Computed values

RbNa2AgSO (No. 31) by SevenNet-l3i5 (machine-learned potential) (remark: doubtful: the cell and its end members may not have kept one structure) → mixing enthalpy with respect to Pnnm RbNa2AgO2 and Pnnm RbNa2AgS2 33.57 meV per atom